Calculated properties

* monoclinic Y$_{8}$C$_{3}$O$_{2}$ (C2/m): r2SCAN meta-GGA C46 -10.4 GPa